Calculated properties

When trigonal Cu7Ag2 in #162 is calculated with EAM (force field), the conventional cell volume is 120.3 Å³ and the number of atoms in the cell is 9.

When cubic SnAgRhZr in #216 is calculated with MACE-MPA-0 (machine-learned potential), the conventional cell volume is 296.0 Å³ and the number of atoms in the cell is 16.

We ran MS2 on SiGe7 in P-43m and found that its conventional cell volume is 179.5 Å³, its number of formula units Z is 1 and its volume per atom is 22.44 Å³.

When orthorhombic NbCsB2O6 in #31 is calculated with HSE06+D3, the conventional cell volume is 287.4 Å³ and the number of atoms in the cell is 20.

We ran r²SCAN+U+rVV10 on rhombohedral VMgRb2Br6 in #166 and found that its conventional cell volume (hexagonal axes, Z = 6) is 1795 Å³.

When rhombohedral ZrSnS2 in #166 is calculated with PBEsol, the conventional cell volume (hexagonal axes) is 258.0 Å³, the number of atoms in the cell is 12 and the volume per atom is 21.50 Å³.

When trigonal Ru3Sr6O14 in #143 is calculated with r²SCAN+rVV10, the conventional cell volume is 346.6 Å³ and the number of atoms in the cell is 23.

We ran r²SCAN on Ba5GeN2 in P21/m and found that its conventional cell volume (80 atoms) is 2840 Å³.